Calculated properties

Cu₂Nb₃S₆ in P3m1, no. 156 by r²SCAN+rVV10 => energy above hull 106 meV/atom, cohesive energy 5.28 eV/atom, states at Fermi level 0.35 per eV per atom, unenhanced Sommerfeld coefficient 9.1 mJ/(mol K²), density 5.23 g/cm³
TiVFeRu in P4mm, no. 99 by r2SCAN meta-GGA => energy above hull 124 meV/atom, cohesive energy 5.43 eV/atom, states at Fermi level 0.68 per eV per atom, unenhanced Sommerfeld coefficient 6.40 mJ/(mol K²), density 7.95 g/cm³
NiCu in C2/m, no. 12 by r2SCAN meta-GGA => energy above hull 65 meV/atom, cohesive energy 4.21 eV/atom, states at Fermi level 0.60 per eV per atom, unenhanced Sommerfeld coefficient 2.82 mJ/(mol K²), density 9.30 g/cm³
TiCr in P2₁/m, no. 11 by r2SCAN meta-GGA => energy above hull 76 meV/atom, cohesive energy 4.01 eV/atom, states at Fermi level 0.67 per eV per atom, unenhanced Sommerfeld coefficient 3.16 mJ/(mol K²), density 5.58 g/cm³
SrMgZn₁₁ in C2/m, no. 12 by r2SCAN meta-GGA => energy above hull 99 meV/atom, cohesive energy 1.63 eV/atom, states at Fermi level 0.26 per eV per atom, unenhanced Sommerfeld coefficient 7.9 mJ/(mol K²), density 6.44 g/cm³
Sr₂Rh₃ZnSb₄ in P-4m2, no. 115 by r2SCAN meta-GGA => energy above hull 73 meV/atom, cohesive energy 3.86 eV/atom, states at Fermi level 0.44 per eV per atom, unenhanced Sommerfeld coefficient 10.4 mJ/(mol K²), density 7.62 g/cm³, formation energy with spin-orbit coupling -0.702 eV/atom
NbW₃Be₈ in P3m1, no. 156 by r2SCAN meta-GGA => energy above hull 6 meV/atom, cohesive energy 5.35 eV/atom, states at Fermi level 0.27 per eV per atom, unenhanced Sommerfeld coefficient 7.6 mJ/(mol K²), density 9.28 g/cm³, formation energy with spin-orbit coupling -0.287 eV/atom
ScZrAuZn in Pmm2, no. 25 by r2SCAN meta-GGA => energy above hull 69 meV/atom, cohesive energy 4.18 eV/atom, states at Fermi level 0.54 per eV per atom, unenhanced Sommerfeld coefficient 5.12 mJ/(mol K²), density 8.71 g/cm³, formation energy with spin-orbit coupling -0.541 eV/atom